Calculated properties

Mg3TeO6 (R-3) by DFT (r2SCAN) => electronic permittivity 3.11
Sr2PdIrO6 (C2/m) by r2SCAN and HSE06 => electronic permittivity 6.71, ionic permittivity 9.50, refractive index 2.59, birefringence 0.435, reflectance below the gap 0.196, electronic polarisability 21.2 Å³ per formula unit
Ca4PrO(BO3)3 (Cm) by DFT (r2SCAN) (remark: has imaginary modes) => electronic permittivity 3.05, refractive index 1.75, birefringence 0.033, reflectance below the gap 0.074, electronic polarisability 22.4 Å³ per formula unit, highest polar longitudinal frequency 1357 cm-1
BaYAgTe2Se (Cmcm) by hybrid DFT (HSE06) => electronic permittivity 7.28, refractive index 2.70, birefringence 0.092, reflectance below the gap 0.211, electronic polarisability 29.1 Å³ per formula unit
La3NbO4Se2F2 (Pnma) by hybrid DFT (HSE06) => electronic permittivity 5.06, refractive index 2.25, birefringence 0.086, reflectance below the gap 0.148, electronic polarisability 28.4 Å³ per formula unit
ZnIn2Te3Se (P1) by r2SCAN and r2SCAN+rVV10 => electronic permittivity 8.35, ionic permittivity 3.10, refractive index 2.89, birefringence 0.118, reflectance below the gap 0.236, electronic polarisability 37.7 Å³ per formula unit
TiSn2O4 (P42/mbc) by hybrid DFT (HSE06) => electronic permittivity 5.94, refractive index 2.44, birefringence 0.069, reflectance below the gap 0.175, electronic polarisability 16.0 Å³ per formula unit
Ga7BN8 (Cm) by DFT (r2SCAN) => electronic permittivity 5.44, ionic permittivity 5.06, refractive index 2.33, birefringence 0.031, reflectance below the gap 0.160, electronic polarisability 24.1 Å³ per formula unit
Co2MnSe4 (Fd-3m) by hybrid DFT (HSE06) => electronic permittivity 11.7, refractive index 3.43, birefringence 0.000, reflectance below the gap 0.300, electronic polarisability 24.6 Å³ per formula unit
In2IrO6 (Pnnm) by r2SCAN and HSE06 => electronic permittivity 6.34, ionic permittivity 14.9, refractive index 2.52, birefringence 0.765, reflectance below the gap 0.186, electronic polarisability 18.2 Å³ per formula unit
Mg3Mn2O8 (Cmce) by r2SCAN+U and HSE06 => electronic permittivity 3.81, ionic permittivity 6.60, refractive index 1.95, birefringence 0.034, reflectance below the gap 0.104, electronic polarisability 16.2 Å³ per formula unit
Sr3Ta2O8 (R-3m) by DFT (r2SCAN) (remark: has imaginary modes) => electronic permittivity 3.33, refractive index 1.83, birefringence 0.033, reflectance below the gap 0.085, electronic polarisability 21.4 Å³ per formula unit, highest polar longitudinal frequency 916 cm-1
FeBr3 (R-3) by hybrid DFT (HSE06) => electronic permittivity 5.05, refractive index 2.25, birefringence 0.340, reflectance below the gap 0.147, electronic polarisability 15.1 Å³ per formula unit
Ag2MnV2O7 (P-421m) by HSE06, on the structure from r2SCAN+U => electronic permittivity 3.65
BaSr2CrF8 (P-1) by r2SCAN+U and HSE06 => electronic permittivity 2.19, ionic permittivity 5.15, refractive index 1.48, birefringence 0.018, reflectance below the gap 0.037, electronic polarisability 13.4 Å³ per formula unit
BaSr5Te6 (C2/m) by hybrid DFT (HSE06) => electronic permittivity 5.28, refractive index 2.30, birefringence 0.007, reflectance below the gap 0.155, electronic polarisability 64.1 Å³ per formula unit
Bi2TiO5 (Cmc21) by hybrid DFT (HSE06) => electronic permittivity 4.81, refractive index 2.19, birefringence 0.010, reflectance below the gap 0.140, electronic polarisability 16.6 Å³ per formula unit
NaSn(HPO4)F (Pnma) by r2SCAN and r2SCAN+rVV10 => electronic permittivity 2.94, refractive index 1.72, birefringence 0.136, reflectance below the gap 0.069, electronic polarisability 10.7 Å³ per formula unit, highest polar longitudinal frequency 3444 cm-1
C6H8CoO4 (C2/c) by hybrid DFT (HSE06) => electronic permittivity 2.59, refractive index 1.61, birefringence 0.075, reflectance below the gap 0.054, electronic polarisability 13.9 Å³ per formula unit
α-TbB3O6 by DFT (r2SCAN) => electronic permittivity 3.15, ionic permittivity 5.63, refractive index 1.77, birefringence 0.082, reflectance below the gap 0.078, electronic polarisability 9.55 Å³ per formula unit
GaTaO4 (C2/m) by hybrid DFT (HSE06) => electronic permittivity 3.73, refractive index 1.93, birefringence 0.054, reflectance below the gap 0.101, electronic polarisability 8.52 Å³ per formula unit
TlAgTeO3 (Iba2) by r2SCAN and r2SCAN+rVV10 => electronic permittivity 5.41, ionic permittivity 9.62, refractive index 2.33, birefringence 0.046, reflectance below the gap 0.159, electronic polarisability 14.8 Å³ per formula unit
Ba3SrCa2W2O12 (P1) by hybrid DFT (HSE06) => electronic permittivity 3.93, refractive index 1.98, birefringence 0.007, reflectance below the gap 0.109, electronic polarisability 34.5 Å³ per formula unit
Ba2TaO5 (Pnma) by hybrid DFT (HSE06) => electronic permittivity 4.50, refractive index 2.12, birefringence 0.390, reflectance below the gap 0.129, electronic polarisability 16.5 Å³ per formula unit